PET-OMat-S (machine-learned potential) predicts that cubic calcium titanate (Pm-3m, #221) has a unit cell volume of 58.78 Å³ and a number of formula units Z of 1. r2SCAN+rVV10 predicts that trigonal RuNi (P3m1, #156) has a unit cell volume (6 atoms) of 72.91 Å³. PBEsol gives rhombohedral Li2GeWS6 (R3, #146) a unit cell volume (hexagonal axes) of 567.3 Å³ and a number of atoms in the cell of 30. r2SCAN gives trigonal Hf3Ta2WN6 (P3m1, #156) a unit cell volume of 131.4 Å³ and a number of atoms in the cell of 12.